1. Ga2 In1 Zn1 (R-3m, #166): PET-MAD-S 1.6 (machine-learned potential) (remark: without LO-TO splitting) top zone-centre optical mode 195 1/cm
2. Al1 Ba1 Mg1 Zn1 (F-43m, #216), at 1.5 GPa: HSE06 (remark: without LO-TO splitting) top zone-centre optical mode 202 1/cm